Formula & Space group & Theory & Unit cell volume [Å³] & Number of formula units Z \\
\hline
TlHgV₂Br₈ & P1 & r2SCAN+U+rVV10 & 393.7 & 1 \\